First-principles data

(11-1) monoclinic YP5O14 surface (C2/c), O-terminated, with half a plane of O, 2 O and PO beneath
functional: DFT (r2SCAN)
Δz of surface O (positive away from the slab center): 0.10 Å

(001) orthorhombic CoGa2Al surface (Cmcm), Ga-terminated, with CoAl beneath
functional: DFT (r2SCAN)
Δz of surface Ga (positive away from the slab center): -0.06 Å

MnAl3 (I4/mmm), (101) surface, ending in half a plane of Al over Al and Mn
functional: DFT (r2SCAN)
Δz of surface Al (positive away from the slab center): -0.08 Å

(10-12) hexagonal Fe2BP3O12 surface (P63/m), O-terminated, with half a plane of O, half a plane of O, half a plane of O, P, P, Fe and 2 O beneath
functional: r²SCAN+U
Δz of surface O (positive away from the slab center): 0.12 Å

(110) orthorhombic LaSb3O9 surface (Cmcm), terminated by half a plane of O, with half a plane of Sb, half a plane of O and 2 O beneath
functional: DFT (r2SCAN)
Δz of surface O (positive away from the slab center): 0.34 Å

(110) tetragonal AgBS2 surface (I-42d), S-terminated, with AgB beneath
functional: DFT (r2SCAN)
Δz of surface S (positive away from the slab center): 0.28 Å

Zr21S8 (I4/m), (001) surface, ending in Zr21S8 over Zr21S8
functional: DFT (r2SCAN)
Δz of surface S (positive away from the slab center): -0.01 Å

(100) cubic In7AlAs8 surface (F-43m), terminated by half a plane of In, with 4 As beneath
functional: r²SCAN+rVV10
Δz of surface In (positive away from the slab center): -1.21 Å

(150) orthorhombic CeMnSi2 surface (Cmcm), Mn-terminated, with 2 Si beneath
functional: DFT (r2SCAN)
Δz of surface Mn (positive away from the slab center): -0.20 Å

(010) monoclinic Hf5NbC6 surface (C2/m), Hf2C2-terminated, with HfNbC2 beneath
functional: DFT (r2SCAN)
Δz of surface C (positive away from the slab center): -0.08 Å
Δz of surface Hf (positive away from the slab center): -0.14 Å

(111) cubic Lu3SnC surface (Pm-3m), terminated by half a plane of C, with Lu3Sn beneath
functional: DFT (r2SCAN)
Δz of surface C (positive away from the slab center): -0.29 Å

(11-1) monoclinic Ca2(O2)F2 surface (C2/m), F-terminated, with O beneath
functional: DFT (r2SCAN)
Δz of surface F (positive away from the slab center): -0.02 Å

(010) monoclinic CdZn2S3 surface (Cc), CdZnS-terminated, with S beneath
functional: DFT (r2SCAN)
Δz of surface Cd (positive away from the slab center): -0.39 Å
Δz of surface Zn (positive away from the slab center): -0.49 Å
Δz of surface S (positive away from the slab center): 0.10 Å

Al2Ti7O15 (C2/m), (001) surface, ending in half a plane of O over 2 O
functional: DFT (r2SCAN)
Δz of surface O (positive away from the slab center): -0.25 Å

(210) cubic GaAl3Sb4 surface (P-43m), terminated by half a plane of GaAl, with 2 Sb beneath
functional: r²SCAN+rVV10
Δz of surface Ga (positive away from the slab center): -0.79 Å
Δz of surface Al (positive away from the slab center): -0.98 Å

(010) orthorhombic LaMgFe2Al7 surface (Pbam), Al-terminated, with LaAl2 beneath
functional: DFT (r2SCAN)
Δz of surface Al (positive away from the slab center): -0.04 Å

(11-1) monoclinic ZrO2 surface (P21/c), O-terminated, with O and O beneath
functional: DFT (r2SCAN)
Δz of surface O (positive away from the slab center): -0.01 Å

(001) monoclinic SiO2 surface (P21/c), O-terminated, with SiO beneath
functional: DFT (r2SCAN)
Δz of surface O (positive away from the slab center): -1.21 Å

(100) cubic Laves phase LaIr2 surface, terminated by half a plane of Ir, with La beneath
functional: DFT (r2SCAN)
Δz of surface Ir (positive away from the slab center): -0.27 Å

Ca6TaO8 (Fm-3m), (110) surface, ending in half a plane of Ca over 2 O
functional: DFT (r2SCAN)
Δz of surface Ca (positive away from the slab center): -0.11 Å

K2SnBr6 (P4/mnc), (201) surface, ending in half a plane of Br over half a plane of Br, half a plane of K2Br2, half a plane of Br, Sn, half a plane of Br and K2Br2
functional: r²SCAN+rVV10
Δz of surface Br (positive away from the slab center): -0.12 Å

cubic perovskite SrCrO3 (Pm-3m), (211) surface, ending in half a plane of O over SrCrO
functional: DFT (r2SCAN)
Δz of surface O (positive away from the slab center): 0.45 Å

(110) cubic ZrCo4Zn surface (F-43m), terminated by half a plane of Co, with ZrCo2Zn beneath
functional: DFT (r2SCAN)
Δz of surface Co (positive away from the slab center): -0.14 Å

(112) CuAu-ordered Ga2AsP surface (P-4m2), Ga2AsP-terminated, with Ga2AsP beneath
functional: DFT (r2SCAN)
Δz of surface Ga (positive away from the slab center): -0.43 Å
Δz of surface P (positive away from the slab center): 0.15 Å
Δz of surface As (positive away from the slab center): 0.28 Å